DFT results

PbSn7O16 in Cmmm, No. 65 was studied in r²SCAN+rVV10, where its formation energy equals -1.8 eV atom⁻¹.

Sc2RuPd in Fm-3m, No. 225 was studied in DFT-LDA (remark: doubtful: it includes the strain energy of another functional's geometry), where its formation energy equals -0.8 eV atom⁻¹.

Within r²SCAN+U, Mg3Co2O7 in Cmc21 is found to have a formation energy of -1.9 eV atom⁻¹.

Nb2AsP in Pmc21 was studied in r²SCAN+SOC, where its formation energy equals -0.8 eV atom⁻¹.

RaSiO3 in P-1, No. 2 was studied in r2SCAN meta-GGA, where its formation energy equals -3.1 eV atom⁻¹.

Within DFT (PBEsol), Y2AuZn in Fm-3m is found to have a formation energy of -0.6 eV atom⁻¹.

Tl2ZnCoF6 in Fm-3m, No. 225 was studied in r²SCAN+U, where its formation energy equals -2.3 eV atom⁻¹.

La2Hf3O9 in C2/m was studied in r²SCAN+rVV10, where its formation energy equals -3.8 eV atom⁻¹.

Ce2Pd3Si3 in Pmmn, No. 59 was studied in r2SCAN meta-GGA, where its formation energy equals -0.9 eV atom⁻¹.

Within r2SCAN meta-GGA, MgCr2B6 in Immm is found to have a formation energy of -0.2 eV atom⁻¹.

CeCo3B2 in P6/mmm, No. 191 was studied in MS2, where its formation energy equals -0.4 eV atom⁻¹.

In2Sn in C2/m, No. 12 was studied in DFT-LDA, where its formation energy equals 0.0 eV atom⁻¹.